Simulation summary

With HSE06, we obtain for Al<sub>2</sub>PtNiZr<sub>8</sub> [P422, no. 89] a cell volume V (Z = 1) of 241.4 Å³.

Calculations on NiMgP [P-6m2, no. 187] with PBEsol yield a cell volume (Z = 1) of 43.65 Å³ and a volume per atom of 14.55 Å³.

With PET-OMAD-S (machine-learned potential), we obtain for Al<sub>7</sub>P<sub>3</sub>As<sub>3</sub>Sb [Imm2, no. 44] a conventional cell volume of 631.9 Å³ and a number of atoms in the cell of 28.

Calculations on ordered Hf<sub>0.5</sub>Zr<sub>0.5</sub>S<sub>2</sub> [P-3m1, no. 164] with rev-vdW-DF2 yield a volume of the conventional unit cell of 134.3 Å³ and a number of atoms in the cell of 6.

With PBEsol, we obtain for Sc<sub>2</sub>PSb [P4/mmm, no. 123] a cell volume of 85.51 Å³ and a number of formula units Z of 1.

With r2SCAN, we obtain for Ag6Co [R-3] a conventional cell volume (hexagonal axes) of 349.5 Å³, a number of formula units Z of 3 and a volume per atom of 16.64 Å³.

Calculations on GaTaY [P4/nmm, no. 129] with PET-MAD-S 1.6 (machine-learned potential) yield a volume of the unit cell of 133.5 Å³ and a number of formula units Z of 2.

With PBEsol, we obtain for Al<sub>3</sub>CoRu<sub>4</sub> [P4/mmm, no. 123] (remark: not the ground state) a volume of the conventional unit cell of 102.6 Å³ and a number of formula units Z of 1.